Computed values

AlInTe₂ (space group No. 160) | HSE06+D3 | net magnetic moment 0.0 μB/atom
barium samarium tantalate (space group No. 12) | r²SCAN (remark: 4f moments left out) | net magnetic moment 0.0 μB/atom
Ra2LaPaO6 (space group Fm-3m) | r²SCAN | net magnetic moment 0.0 μB/atom
Y₂RbSbS₅ (space group No. 69) | r2SCAN+rVV10 | net magnetic moment 0.0 μB/atom
BiGdCa (space group No. 194) | PBE | net magnetic moment 0.0 μB/atom
NbSr₂O₃N (space group No. 4) | r2SCANh | net magnetic moment 0.0 μB/atom
PaTlOS₂ (space group No. 129) | r2SCAN+rVV10 | net magnetic moment 0.0 μB/atom
CuLuB₄ (space group No. 65) | r²SCAN | net magnetic moment 0.0 μB/atom
B₂SO₆ (space group No. 122) | r2SCAN+rVV10 | net magnetic moment 0.0 μB/atom
CuY₂CsO₄ (space group No. 187) | r2SCAN+rVV10 | net magnetic moment 0.0 μB/atom
Zn₃LaP₃ (space group No. 62) | r2SCAN+rVV10 | net magnetic moment 0.0 μB/atom
KBr3 (space group Pnnm) | r2SCAN+rVV10 | net magnetic moment 0.0 μB/atom
Mg₄Sc₄B₆O₅ (space group No. 166) | PBE | net magnetic moment 0.0 μB/atom
Sc₃BC₂ (space group No. 123) | r²SCAN | net magnetic moment 0.0 μB/atom
FeMnOF₄ (space group No. 15) | r2SCAN+U | net magnetic moment 0.1 μB/atom
PbFCl-type calcium bromide fluoride (space group No. 129) | r²SCAN | net magnetic moment 0.0 μB/atom
HgSO4 (space group Pmn21) | r2SCAN+rVV10 | net magnetic moment 0.0 μB/atom
Pb₄PtNa₂ (space group No. 123) | r²SCAN | net magnetic moment 0.0 μB/atom
EuNiGa (space group Pnma) | r²SCAN | net magnetic moment 0.0 μB/atom
AlW₄ (space group No. 166) | PBE | net magnetic moment 0.0 μB/atom
mercuric telluride (space group No. 221) | r2SCAN+rVV10 | net magnetic moment 0.0 μB/atom
Pt4Ag4Cd (space group I4/mmm) | r²SCAN | net magnetic moment 0.0 μB/atom
boric oxide (space group No. 3) | r²SCAN | net magnetic moment 0.0 μB/atom
SbO₅P (space group No. 15) | r²SCAN | net magnetic moment 0.0 μB/atom